{"formula": "CuKrI", "sg": "P4/nmm", "xc": "r2SCAN+rVV10", "total magnetic moment [μB per formula unit]": 0.00}
{"formula": "arsenopyrite iron arsenide sulfide", "xc": "r2SCANh", "total magnetic moment [μB per formula unit]": 0.00}
{"formula": "Cu3Ag2", "sg": "I4/mmm", "xc": "DFT-r2SCAN", "total magnetic moment [μB per formula unit]": 0.00}
{"formula": "BPS4 (boron thiophosphate)", "sg": "I222, #23", "xc": "r2SCAN+rVV10", "total magnetic moment [μB per formula unit]": 0.00}
{"formula": "CoCu5Ni2", "sg": "I4/mmm", "xc": "DFT-r2SCAN", "remark": "another spin order may be lower", "total magnetic moment [μB per formula unit]": 2.13}
{"formula": "Ge3Se5", "sg": "P-3m1, #164", "xc": "DFT-PBEsol", "total magnetic moment [μB per formula unit]": 0.00}
{"formula": "TiVSn2O8", "sg": "Immm, #71", "xc": "DFT-PBEsol", "remark": "another spin order may be lower", "total magnetic moment [μB per formula unit]": 1.00}
{"formula": "SnGeTe3", "sg": "P-31m, #162", "xc": "DFT-r2SCAN", "total magnetic moment [μB per formula unit]": 0.00}
{"formula": "MnUO4 (manganese monouranate)", "sg": "Cmmm, #65", "xc": "r2SCAN+U", "total magnetic moment [μB per formula unit]": 5.00}
{"formula": "TaCo2B", "sg": "P2_1/c, #14", "xc": "DFT-r2SCAN", "total magnetic moment [μB per formula unit]": 0.00}
{"formula": "Th4Cr2Co2Si6CSe2", "sg": "I4/mmm", "xc": "DFT-r2SCAN", "remark": "the magnetic order is undecided", "total magnetic moment [μB per formula unit]": 3.61}
{"formula": "AgAlSeS", "sg": "P3m1, #156", "xc": "r2SCAN+rVV10", "total magnetic moment [μB per formula unit]": 0.00}
{"formula": "Ni3AuO4", "sg": "P4_2mc, #105", "xc": "PBE+U", "total magnetic moment [μB per formula unit]": 0.00}
{"formula": "Mn4Ir2Co4NiPdGa4", "sg": "I-42m, #121", "xc": "MS1", "remark": "another spin order may be lower", "total magnetic moment [μB per formula unit]": 18.62}
{"formula": "FeCoNi2", "sg": "F-43m, #216", "xc": "DFT-PBE", "total magnetic moment [μB per formula unit]": 5.49}
{"formula": "hematophanite-type Pb4Fe3O8Br", "xc": "r2SCAN+U", "total magnetic moment [μB per formula unit]": 0.00}
{"formula": "Pt3AlO2", "sg": "R-3m, #166", "xc": "DFT-r2SCAN", "remark": "the magnetic order is undecided", "total magnetic moment [μB per formula unit]": 1.09}
{"formula": "Eu2PtCuAl4", "sg": "Amm2", "xc": "HSEsol", "remark": "another spin order may be lower", "total magnetic moment [μB per formula unit]": 14.60}
{"formula": "Li2HgGeTe4", "sg": "I-42m", "xc": "r2SCAN+rVV10", "total magnetic moment [μB per formula unit]": 0.00}
{"formula": "Nd2(XeF2)5(AsF6)6", "sg": "C2/m, #12", "xc": "r2SCAN+rVV10", "remark": "4f moments left out", "total magnetic moment [μB per formula unit]": 0.00}
{"formula": "ScCo6Ge6", "sg": "Imm2, #44", "xc": "DFT-r2SCAN", "total magnetic moment [μB per formula unit]": 0.00}
{"formula": "hexagonal Mn5Si3", "sg": "P6_3/mcm, #193", "xc": "DFT-PBE", "total magnetic moment [μB per formula unit]": 11.33}
{"formula": "KSnBr3 (potassium tin tribromide)", "sg": "R3c, #161", "xc": "r2SCAN+rVV10", "total magnetic moment [μB per formula unit]": 0.00}
{"formula": "GdAlO3 (gadolinium orthoaluminate)", "sg": "P3m1, #156", "xc": "DFT-PBEsol", "remark": "another spin order may be lower", "total magnetic moment [μB per formula unit]": 7.0}
{"formula": "V2SiB2", "sg": "P-6m2", "xc": "DFT-r2SCAN", "total magnetic moment [μB per formula unit]": 0.00}
{"formula": "K2CN2 (dipotassium cyanamide)", "sg": "C2/m, #12", "xc": "r2SCAN+rVV10", "total magnetic moment [μB per formula unit]": 0.00}
{"formula": "Co2B", "sg": "I4/mcm", "xc": "r2SCAN+rVV10", "total magnetic moment [μB per formula unit]": 2.64}
{"formula": "Ag2FeCrO4", "sg": "P-3m1, #164", "xc": "r2SCAN+U", "total magnetic moment [μB per formula unit]": 3.00}
{"formula": "Cu4Zn3Ga2", "sg": "R-3m", "xc": "r2SCAN+rVV10", "total magnetic moment [μB per formula unit]": 0.00}
{"formula": "K2Cd4MnO4(ClO4)(OH)8", "sg": "P1, #1", "xc": "DFT-r2SCAN", "total magnetic moment [μB per formula unit]": 0.00}
{"formula": "TaMn2Ga", "sg": "P4/mmm", "xc": "DFT-r2SCAN", "remark": "doubtful: the run may have ended in a false, metastable or unconverged electronic or spin state", "total magnetic moment [μB per formula unit]": 3.30}
{"formula": "IrSbS", "sg": "Pca2_1, #29", "xc": "r2SCAN+rVV10", "total magnetic moment [μB per formula unit]": 0.00}